Computed values

monoclinic YAg<sub>3</sub>In<sub>2</sub> (space group C2/m)
functional: r2SCAN
energy above hull: 32 meV/atom
cohesive energy: 3.20 eV/atom
states at Fermi level: 0.39 per eV per atom
unenhanced Sommerfeld coefficient: 5.58 mJ/(mol K²)
density: 8.32 g/cm³